{"formula": "Ba₃ZnIn", "sg": "Cmcm, orthorhombic", "xc": "linear response in r2SCAN", "electron-phonon coupling λ": 0.34}